Calculated properties

| Formula | Space group | Theory | Unit cell volume [Å³] | Number of atoms in the cell |
|---|---|---|---|---|
| monoclinic MnCoSi2N4 | C2 | r2SCAN meta-GGA | 329.0 | 32 |